Simulation summary

1. rhombohedral WVC2 (R-3m), on the lattice of WTiC2: HSE06 calculated Eg 0.00 eV